Calculated properties

LaY2Bi3 (space group Immm); r2SCAN+rVV10; interband part of Im ε(ω) at a photon energy of 0.5 eV 2.2; interband part of Im ε(ω) at a photon energy of 0.75 eV 3.2; interband part of Im ε(ω) at a photon energy of 1 eV 12; interband part of Im ε(ω) at a photon energy of 1.25 eV 15; interband part of Im ε(ω) at a photon energy of 1.5 eV 13; interband part of Im ε(ω) at a photon energy of 2 eV 12
SnAu2H8 (space group P-1); DFT-LDA (remark: doubtful: the average over energy may be far from the value at the Fermi level itself, and can even change the other way); electronic density of states near the Fermi level (within about 0.4 eV) 0.052 states/eV per atom
TlAu3O6 (space group C2/m); r2SCAN+rVV10; effective hole mass for density of states calculations 1.3 m_0; VB effective density of states at 300 K 3.7e+19 cm^-3; energy offset between the first and second valence bands 0.27 eV
NiAl(110) on Mg-ended KMgF3(001) (cubic perovskite structure); r2SCAN+rVV10 (remark: this method failed a lab check: a work of adhesion's change between two substrates); ideal work of separation 0.530 J m-2; work of adhesion (capped at twice the metal surface energy) 0.532 J m-2; θc 137 °
La2CoCu (space group P21/m); r2SCAN meta-GGA; number of 5d electrons per lanthanum atom in filled states 2.4; band center ε_5d − EF of occupied La states -1.75 eV; number of 4f electrons per lanthanum atom in filled states 0.2; band center ε_4f − EF of occupied La states -1.36 eV; number of 3d electrons per cobalt atom in filled states 7.9; band center ε_3d − EF of occupied Co states -1.66 eV
CaLuF5 (space group C2/c); r2SCAN with spin–orbit coupling; spin splitting ΔEVB 0.00 meV; valence-band spin-splitting coefficient α 0.00 eV Å; CB spin splitting 0.00 meV; conduction-band spin-splitting constant α 0.00 eV Å
Ca5SeS4 (space group C2/m), p-type conduction; HSE06 with spin–orbit coupling; (PF/τ)_max (300 K) 5.4 ×10¹⁰ W/(m K² s); (PF/τ)_max (600 K) 18 ×10¹⁰ W/(m K² s); (PF/τ)_max (900 K) 32 ×10¹⁰ W/(m K² s)
Ba6PdPt2Au (space group R3); r2SCAN meta-GGA; mean net atomic charge of Ba from Bader analysis 1.08 e; mean net atomic charge of Pd from Bader analysis -1.56 e; mean net atomic charge of Pt from Bader analysis -1.74 e; mean net atomic charge of Au from Bader analysis -1.41 e
CrCoNi3 (space group P21/m); r2SCAN meta-GGA; average Bader volume per Cr atom 10.2 Å3; average Bader volume per Co atom 10.9 Å3; average Bader volume per Ni atom 11.3 Å3
Ca2VO4 (space group Pbam); r2SCAN+U; hole eff. mass (c direction) 1.1 m_0; hole mass along the a-axis 4.7 m_0
betaII-lithium zinc silicate, at 300 K; r2SCAN meta-GGA; 50% quantile of the κL-weighted phonon frequency distribution for a 100 nm grain size 91 cm-1; 90% quantile of the κL-weighted phonon frequency distribution for a 100 nm grain size 239 cm-1
WSe2(0001) [P6_3/mmc] on a BaCu2O2(100) [I4_1/amd] substrate; r2SCAN+rVV10; ideal work of separation 0.53 J m-2; shortest interfacial contact distance 2.45 Å; interface dipole barrier 0.38 eV
Rb2PtBr2Cl4 (space group I4/mmm); r2SCAN+rVV10 shifted to the HSE06 gap; computed blueshift of the absorption onset from the bandgap 0.74 eV; photon energy hν at the 10 per micron onset of direct absorption 3.47 eV; absorption coefficient at 589 nm from direct transitions 0.00 per μm; η_max of an ideal 0.5 μm thick solar cell (direct transitions only) 2.8 %
ZrRh (space group Pnma); r2SCAN meta-GGA; ρ × λ (worst axis) 26.5 ×10⁻¹⁶ Ω m²
Ba2Cu3ScO6 (space group P4/mmm); r2SCAN meta-GGA; volume 14.2 Å³ per atom
MgHgCd2S4 (space group I-42m); HSE06 hybrid DFT; computed electronic band gap 2.21 eV